Computed values

HSE06 hybrid DFT predicts that Ni3CoSn3 (space group Cm) has a net magnetic moment μ of 0.29 μ_B/atom. r2SCAN meta-GGA gives CsNa2PuF6 (space group R3) a net magnetic moment μ of 0.50 μ_B/atom. r2SCAN+rVV10 gives TiVSe2I2 (space group Imm2) a net magnetic moment μ of 0.50 μ_B/atom. r2SCAN+U+rVV10 predicts that NaMn3Br8 (space group C2/m) has a net magnetic moment μ of 1.17 μ_B/atom. r2SCAN meta-GGA predicts that CeHfO4 (space group C2/c) has a net magnetic moment μ of 0.00 μ_B/atom. r2SCAN meta-GGA gives Ga2B3 (space group P-1) a net magnetic moment μ of 0.00 μ_B/atom. WC predicts that Fe2Au6Cu (space group C2/m) has a net magnetic moment μ of 0.72 μ_B/atom. HSE06 hybrid DFT predicts that Rb4RuO4 (space group C2/m) (+1.12% shear strain between [100] and [010]) has a net magnetic moment μ of 0.22 μ_B/atom. HSE06 hybrid DFT predicts that TiVO4 (space group I41md) (uniaxial strain ∥ [100]: +2%, transverse dimensions constant) has a net magnetic moment μ of 0.17 μ_B/atom. HSE06 hybrid DFT gives BaCa2(CO3)2F2 (space group Cmcm) a net magnetic moment μ of 0.00 μ_B/atom. r2SCAN+U gives NiInGaF6 (space group P312) a net magnetic moment μ of 0.22 μ_B/atom. r2SCAN meta-GGA gives LaPt12 (space group I4/mmm) a net magnetic moment μ of 0.00 μ_B/atom. r2SCAN meta-GGA predicts that GdAl22O34 (space group P-1) has a net magnetic moment μ of 0.00 μ_B/atom. r2SCAN meta-GGA gives SrCa2SnTe4 (space group Fmm2) a net magnetic moment μ of 0.00 μ_B/atom. r2SCAN meta-GGA gives LaNb2N4 (space group Cmcm) a net magnetic moment μ of 0.00 μ_B/atom. HSE06 hybrid DFT gives stannite-type CuMn2InSe4 a net magnetic moment μ of 0.00 μ_B/atom. r2SCAN+U predicts that Ba2NiPtO6 (space group Fm-3m) has a net magnetic moment μ of 0.40 μ_B/atom. r2SCAN meta-GGA predicts that Sc2CoCuIn4 (space group Amm2) has a net magnetic moment μ of 0.00 μ_B/atom. revPBE gives Zr5Ge3 (space group P63/mcm) a net magnetic moment μ of 0.00 μ_B/atom. r2SCAN meta-GGA predicts that LiMn2Ga (space group F-43m) has a net magnetic moment μ of 0.05 μ_B/atom. r2SCAN meta-GGA predicts that Nb3Fe8Pt (space group P3m1) has a net magnetic moment μ of 1.46 μ_B/atom. r2SCAN meta-GGA predicts that MnGa4 (space group Im-3m) has a net magnetic moment μ of 0.00 μ_B/atom. r2SCAN meta-GGA gives Sr2ZnNpS5 (space group Cmc21) a net magnetic moment μ of 0.00 μ_B/atom. r2SCAN meta-GGA gives K3AgF7 (space group Cm) a net magnetic moment μ of 0.09 μ_B/atom. r2SCAN meta-GGA predicts that PtGe (space group P63/mmc) has a net magnetic moment μ of 0.00 μ_B/atom. r2SCAN meta-GGA gives CaY2Pd (space group Cmcm) a net magnetic moment μ of 0.32 μ_B/atom. r2SCAN meta-GGA predicts that InGa2AlO6 (space group Pbcn) has a net magnetic moment μ of 0.00 μ_B/atom. HSE06 hybrid DFT gives YURh4B4C2 (space group Cmmm) a net magnetic moment μ of 0.17 μ_B/atom. GGA-PBEsol gives MnRu2Co3 (space group C2/m) (in the MnFe2Co3 lattice) a net magnetic moment μ of 1.06 μ_B/atom. r2SCAN meta-GGA predicts that CrPd9Zn2 (space group P4/mmm) has a net magnetic moment μ of 0.00 μ_B/atom. r2SCAN+U predicts that Ra2V3HP6O22 (space group P-1) has a net magnetic moment μ of 0.18 μ_B/atom. GGA-PBEsol gives V4FeIr5 (space group P4/mmm) a net magnetic moment μ of 0.22 μ_B/atom.